First-principles data

compound, symmetry, theory, result, measured
L10 PtZn, -, DFT-r2SCAN, E_hull 0.0 meV atom⁻¹; energy of cohesion 4.21 eV per atom; DOS at E_F 0.21 per eV per atom; bare Sommerfeld coefficient 0.98 mJ/(mol K²); D_calc 15.29 g cm⁻³; ΔE_f with SOC -0.599 eV per atom, -
Sr3Ag2Ge4, C2/m, DFT-r2SCAN, E_hull 24 meV atom⁻¹; energy of cohesion 3.50 eV per atom; DOS at E_F 0.43 per eV per atom; bare Sommerfeld coefficient 9.18 mJ/(mol K²); D_calc 5.54 g cm⁻³, -
Sc2RuPt, P4/mmm, DFT-r2SCAN, E_hull 11 meV atom⁻¹; energy of cohesion 6.04 eV per atom; DOS at E_F 0.25 per eV per atom; bare Sommerfeld coefficient 2.32 mJ/(mol K²); D_calc 9.52 g cm⁻³; ΔE_f with SOC -1.020 eV per atom, -
Rh3Pt5, Cmmm, DFT-r2SCAN, E_hull 9 meV atom⁻¹; energy of cohesion 5.61 eV per atom; DOS at E_F 1.56 per eV per atom; bare Sommerfeld coefficient 29.44 mJ/(mol K²); D_calc 18.05 g cm⁻³; ΔE_f with SOC -0.029 eV per atom, -
NbTeSe, R3m, r²SCAN+rVV10, E_hull 16 meV atom⁻¹; energy of cohesion 4.76 eV per atom; DOS at E_F 0.40 per eV per atom; bare Sommerfeld coefficient 2.82 mJ/(mol K²); D_calc 6.67 g cm⁻³; ΔE_f with SOC -0.769 eV per atom, -
MgNiSi, I4/mmm, DFT-r2SCAN, E_hull 48 meV atom⁻¹; energy of cohesion 4.06 eV per atom; DOS at E_F 0.50 per eV per atom; bare Sommerfeld coefficient 3.54 mJ/(mol K²); D_calc 4.11 g cm⁻³, -
Mg3IrPd2In3, P-62m, DFT-r2SCAN, E_hull 57 meV atom⁻¹; energy of cohesion 3.53 eV per atom; DOS at E_F 0.34 per eV per atom; bare Sommerfeld coefficient 7.29 mJ/(mol K²); D_calc 8.21 g cm⁻³; ΔE_f with SOC -0.449 eV per atom, -
U2Pu3NbN6, C2/m, DFT-r2SCAN, E_hull 0.0 meV atom⁻¹; energy of cohesion 6.21 eV per atom; DOS at E_F 0.29 per eV per atom; bare Sommerfeld coefficient 8.3 mJ/(mol K²); D_calc 13.55 g cm⁻³; ΔE_f with SOC -1.588 eV per atom, -
SrCaInN, Cmcm, DFT-r2SCAN, E_hull 7 meV atom⁻¹; energy of cohesion 3.53 eV per atom; DOS at E_F 0.28 per eV per atom; bare Sommerfeld coefficient 2.64 mJ/(mol K²); D_calc 4.37 g cm⁻³, -
Ca2Ag15In2, R-3m, DFT-r2SCAN, E_hull 34 meV atom⁻¹; energy of cohesion 2.85 eV per atom; DOS at E_F 0.36 per eV per atom; bare Sommerfeld coefficient 16.1 mJ/(mol K²); D_calc 8.41 g cm⁻³, -
A15 Nb3Si, -, DFT-r2SCAN, E_hull 85 meV atom⁻¹; energy of cohesion 6.40 eV per atom; DOS at E_F 1.30 per eV per atom; bare Sommerfeld coefficient 12.28 mJ/(mol K²); D_calc 7.69 g cm⁻³, Sommerfeld coefficient 24 mJ/(mol K²) (A15); Nb3Si (Ni3P type): density 7.3 g/cm³
FeCo3Ni8, P-31m, DFT-r2SCAN, E_hull 36 meV atom⁻¹; energy of cohesion 4.69 eV per atom; DOS at E_F 0.85 per eV per atom; bare Sommerfeld coefficient 24.0 mJ/(mol K²); D_calc 9.12 g cm⁻³, -
Mg4Ir2InSn, P-6m2, DFT-r2SCAN, E_hull 12 meV atom⁻¹; energy of cohesion 3.75 eV per atom; DOS at E_F 0.58 per eV per atom; bare Sommerfeld coefficient 11.04 mJ/(mol K²); D_calc 7.74 g cm⁻³; ΔE_f with SOC -0.396 eV per atom, -
NbMoSi, P-62m, DFT-r2SCAN, E_hull 0.0 meV atom⁻¹; energy of cohesion 6.16 eV per atom; DOS at E_F 0.37 per eV per atom; bare Sommerfeld coefficient 2.58 mJ/(mol K²); D_calc 7.81 g cm⁻³, -
YScPtZn, F-43m, DFT-r2SCAN, E_hull 72 meV atom⁻¹; energy of cohesion 4.66 eV per atom; DOS at E_F 0.49 per eV per atom; bare Sommerfeld coefficient 4.64 mJ/(mol K²); D_calc 8.24 g cm⁻³; ΔE_f with SOC -0.828 eV per atom, -
Fe2Pd6B, Fm-3m, DFT-r2SCAN, E_hull 33 meV atom⁻¹; energy of cohesion 4.63 eV per atom; DOS at E_F 0.29 per eV per atom; bare Sommerfeld coefficient 6.21 mJ/(mol K²); D_calc 10.06 g cm⁻³, -
Sr2PdAgIn4, Amm2, DFT-r2SCAN, E_hull 18 meV atom⁻¹; energy of cohesion 3.08 eV per atom; DOS at E_F 0.38 per eV per atom; bare Sommerfeld coefficient 7.20 mJ/(mol K²); D_calc 6.92 g cm⁻³, -
GdY3Ag4, P4/mmm, DFT-r2SCAN, E_hull 1 meV atom⁻¹; energy of cohesion 3.79 eV per atom; DOS at E_F 0.56 per eV per atom; bare Sommerfeld coefficient 10.56 mJ/(mol K²); D_calc 7.40 g cm⁻³, -
Ti3Mn2Rh, P4/mmm, DFT-r2SCAN, E_hull 11 meV atom⁻¹; energy of cohesion 4.74 eV per atom; DOS at E_F 0.45 per eV per atom; bare Sommerfeld coefficient 6.42 mJ/(mol K²); D_calc 7.22 g cm⁻³, -
Ca2ZnSn, P21/m, DFT-r2SCAN, E_hull 47 meV atom⁻¹; energy of cohesion 2.80 eV per atom; DOS at E_F 0.06 per eV per atom; bare Sommerfeld coefficient 0.52 mJ/(mol K²); D_calc 3.95 g cm⁻³; ΔE_f with SOC -0.572 eV per atom, -
Ba2NiPdIn4, Amm2, DFT-r2SCAN, E_hull 45 meV atom⁻¹; energy of cohesion 3.35 eV per atom; DOS at E_F 0.48 per eV per atom; bare Sommerfeld coefficient 9.04 mJ/(mol K²); D_calc 6.99 g cm⁻³, -
Mn3NiPd12, P4/mmm, DFT-r2SCAN, E_hull 20 meV atom⁻¹; energy of cohesion 4.23 eV per atom; DOS at E_F 0.87 per eV per atom; bare Sommerfeld coefficient 33.0 mJ/(mol K²); D_calc 10.63 g cm⁻³, -
Rb3KMg2F9, P-3m1, DFT-r2SCAN, E_hull 65 meV atom⁻¹; energy of cohesion 4.07 eV per atom; DOS at E_F 0.81 per eV per atom; bare Sommerfeld coefficient 28.6 mJ/(mol K²); D_calc 3.58 g cm⁻³, -
Mg2Zn3Ga, Fmmm, DFT-r2SCAN, E_hull 59 meV atom⁻¹; energy of cohesion 1.88 eV per atom; DOS at E_F 0.29 per eV per atom; bare Sommerfeld coefficient 4.14 mJ/(mol K²); D_calc 5.13 g cm⁻³, -